Computed values

DFT-r2SCAN run on RbScCr2O8 in No. 12 finished: bulk over shear modulus = 1.74, longitudinal sound speed = 3.89 km/s, transverse sound speed = 2.22 km/s, mean sound speed = 2.47 km/s, Debye temperature = 285 K, minimum lattice thermal conductivity = 0.70 W/(m K)
DFT-r2SCAN run on BaTa2F12 in P1 finished: gap slope with pressure = -20.2 meV/GPa, computed gap slope with log volume = 0.35 eV, computed least direct gap slope with log volume = 0.35 eV, hydrostatic bulk modulus = 17.4 GPa
DFT-r2SCAN run on TiNb4Ir5 in P4/mmm finished: nearest neighbours (Ti–Ir) = 2.63 Å, nearest neighbours (Nb–Ir) = 2.80 Å
r²SCAN+rVV10 run on Mg4Te3Br2 in No. 119 finished: formation energy = -1.20 eV/atom
DFT-r2SCAN run on LaNi2In3 in No. 191 finished: states at the Fermi level per eV per atom of its element (La 5d) = 0.57, states at the Fermi level per eV per atom of its element (La 4f) = 0.056, states at the Fermi level per eV per atom of its element (Ni 3d) = 0.38, states at the Fermi level per eV per atom of its element (In 5s) = 0.037, states at the Fermi level per eV per atom of its element (In 5p) = 0.23
DFT-r2SCAN run on stannite-type Cu2ZnSnSe4, 300 K finished: lattice thermal conductivity = 7.3 W/(m K), isotopically pure lattice thermal conductivity = 7.3 W/(m K), lattice thermal conductivity in 100 nm grains = 3.1 W/(m K), lattice thermal diffusivity = 4.3 mm²/s, isochoric heat capacity = 1.71 MJ/(m³ K), heat capacity weighted anharmonic linewidth percent of frequency = 2.8 [measured: thermal conductivity = 3.2 W/(m K) (stannite, 298 K)]
r²SCAN+rVV10 shifted to the HSE06 gap run on AcS2 in No. 14 finished: refractive index at long wavelengths = 2.55, electronic permittivity = 6.52, refractive index at 589 nm = 2.73, birefringence at long wavelengths = 0.255, birefringence at 589 nm = 0.378, onset of direct absorption at 1 per μm = 3.05 eV
Meep, on r²SCAN with the gap of HSE06 run on Ba2GaGeN in No. 11 finished: wire-grid extinction ratio at 248 nm = 27.8 dB, wire-grid transmittance at 248 nm = 44 %
DFT-HSE06 run on NaBaLaWO6 in No. 48 finished: computed band gap = 4.11 eV
r²SCAN + SOC run on InP4N7 in No. 31, CB electrons finished: Seebeck coefficient at 900 K (doping 1e+18 per cm³) = -763 μV/K, Seebeck coefficient at 900 K (doping 1e+19 per cm³) = -564 μV/K, Seebeck coefficient at 900 K (doping 1e+20 per cm³) = -367 μV/K, Seebeck coefficient at 900 K (doping 1e+21 per cm³) = -176 μV/K
DFT-r2SCAN run on Ti2Nb5Ru in No. 55 finished: computed band gap = 0.00 eV
r²SCAN with HSE06 band edges run on ZnGa2Se4 in No. 111, selenium-on-gallium antisite, in the growth regime where the defect forms most readily finished: formation energy with Fermi level at valence band top (charge +1) = 0.90 eV, formation energy with Fermi level at valence band top (charge 0) = 1.73 eV, formation energy with Fermi level at valence band top (charge -1) = 3.00 eV, formation energy with Fermi level at valence band top (charge -2) = 5.27 eV, formation energy with Fermi level at valence band top (charge -3) = 7.46 eV
DFT-r2SCAN run on CuGaAl in No. 129 finished: permittivity at 633 nm (ε1) = -0.25, permittivity at 633 nm (ε2) = 12
DFT-r2SCAN run on CuAg2 in I4/mmm finished: formation energy = 0.06 eV/atom
r²SCAN+U run on PbCuP2O7 in P21/c finished: mean Bader basin volume (Pb) = 20.7 Å³, mean Bader basin volume (Cu) = 10.2 Å³, mean Bader basin volume (P) = 2.8 Å³, mean Bader basin volume (O) = 14.7 Å³
DFT-r2SCAN run on SrLaAgAu in No. 38 finished: mean Bader basin volume (Sr) = 20.7 Å³, mean Bader basin volume (La) = 26.4 Å³, mean Bader basin volume (Ag) = 33.4 Å³, mean Bader basin volume (Au) = 35.5 Å³
DFT-HSE06 run on SrTa7O9 in P4/mmm finished: elastic constant C33 = 412.7 GPa, elastic constant C44 = 106.0 GPa, Poisson's ratio (Hill average) = 0.249, longitudinal speed of sound in a polycrystal = 6.097 km/s, transverse speed of sound in a polycrystal = 3.523 km/s, elastic Debye temperature = 500.8 K
DFT-r2SCAN run on CuAuSb4 in P21/c finished: states at the Fermi level per eV per atom of its element (Cu 3d) = 0.16, states at the Fermi level per eV per atom of its element (Au 5d) = 0.11, states at the Fermi level per eV per atom of its element (Sb 5s) = 0.055, states at the Fermi level per eV per atom of its element (Sb 5p) = 0.42
r²SCAN+rVV10 run on LuNbO4 (010) deposited on ferroelectric orthorhombic HfO2 (100) finished: work of separation = 3.06 J/m², shortest distance across = 2.19 Å, interface dipole = -0.45 eV
r²SCAN+D3(BJ) run on BaCdNH in No. 186 finished: volume = 18.7 Å³/atom
r²SCAN+rVV10 run on Li2Si4O9 in Ccc2 finished: magnetic moment = 0.00 μB/atom
DFT-r2SCAN run on ZnB2O4 in No. 15, 600 K finished: cubic forces at classical thermal displacements percent of harmonic = 15, four phonon percent of heat carrying phonons scattering = 19, tunnelling percent of conductivity = 19
DFT-r2SCAN run on KBC4N4 in I41/a finished: rms displacement along one axis at 0 K (K) = 0.072 Å, rms displacement along one axis at 0 K (B) = 0.068 Å, rms displacement along one axis at 0 K (C) = 0.075 Å, rms displacement along one axis at 0 K (N) = 0.090 Å
r²SCAN+rVV10 run on Ba3Al2S6 in C2/c finished: formation energy = -2.02 eV/atom
HSE06 + SOC run on junction between ZnxCd1−xS (x = 0.375) and Ge, coherently strained to (110)-oriented Ge finished: hole barrier from the first layer into the second = -2.01 eV, computed first layer's gap = 2.44 eV, computed second layer's gap = 0.716 eV
DFT-r2SCAN run on Sr5Ga2Bi in No. 140 finished: electrons outside the atoms per formula unit = 0.13
r²SCAN+rVV10 run on Rb4HCl3 in No. 65 finished: energy above hull = 15 meV/atom, cohesive energy = 2.96 eV/atom, density = 2.79 g/cm³
DFT-r2SCAN run on InGaAs2 (110)–CaGe2 interface finished: interface energy = -0.10 J/m²
DFT-r2SCAN run on Ca2Fe2As2N in No. 12 finished: volume = 17.8 Å³/atom
DFT-r2SCAN run on ZnS (001)–ZrIr3 interface finished: interface energy = 0.87 J/m²
DFT-HSE06 run on Cd3ZnO4 in Pmn21, (100) surface, ending in CdZnO2 over O, from the bulk band edges finished: surface electron affinity = 5.57 eV
DFT-r2SCAN run on NaHP2O6 in No. 15 finished: field gradient Vzz (Na) = -1.78 ×10²¹ V/m², field gradient's asymmetry (Na) = 0.22, quadrupole coupling size (Na) = 4.48 MHz, highest NQR line (Na) = 2.26 MHz, field gradient Vzz (H) = 0.58 ×10²¹ V/m², field gradient's asymmetry (H) = 0.33